* Y2Ge2O7 (C2/m): CHGNet 0.3.0+D3(BJ) (machine-learned potential) unit cell volume (Z = 2) 314.4 Å³